Calculated properties

We ran r2SCAN+rVV10 on Na2BiSbSe4 [I-4m2, #119] and found that its ΔE_hull is 36 meV atom⁻¹, its cohesive energy per atom is 3.07 eV/atom, its ρ_calc is 5.69 g cm⁻³ and its formation enthalpy with spin-orbit coupling is -0.733 eV/atom.
We ran r2SCAN+rVV10 on C5H8N6OS2 [P-1, #2] and found that its ΔE_hull is 181 meV atom⁻¹, its cohesive energy per atom is 4.45 eV/atom and its ρ_calc is 1.65 g cm⁻³.
When Zn2GeAs4 [Pnma] is calculated with r²SCAN, the ΔE_hull is 59 meV atom⁻¹, the cohesive energy per atom is 2.78 eV/atom and the ρ_calc is 5.50 g cm⁻³.
We ran r²SCAN on Li2Sr2PuN4 [C2/m] and found that its ΔE_hull is 52 meV atom⁻¹, its cohesive energy per atom is 4.11 eV/atom, its ρ_calc is 6.79 g cm⁻³ and its formation enthalpy with spin-orbit coupling is -0.919 eV/atom.
We ran r²SCAN on Ca2MgO3 [Immm, #71] and found that its ΔE_hull is 94 meV atom⁻¹, its cohesive energy per atom is 5.44 eV/atom and its ρ_calc is 3.42 g cm⁻³.
When TlInHfF6 [P42nm] is calculated with r²SCAN, the ΔE_hull is 61 meV atom⁻¹, the cohesive energy per atom is 4.88 eV/atom, the ρ_calc is 5.42 g cm⁻³ and the formation enthalpy with spin-orbit coupling is -3.064 eV/atom.
We ran r2SCAN+rVV10 on CuInI3Br [P1, #1] and found that its ΔE_hull is 23 meV atom⁻¹, its cohesive energy per atom is 2.64 eV/atom, its ρ_calc is 4.96 g cm⁻³ and its formation enthalpy with spin-orbit coupling is -0.529 eV/atom.
When Ni2FeTaO6 [R3, #146] is calculated with r2SCAN+U, the ΔE_hull is 32 meV atom⁻¹, the ρ_calc is 7.14 g cm⁻³ and the formation enthalpy with spin-orbit coupling is -2.030 eV/atom.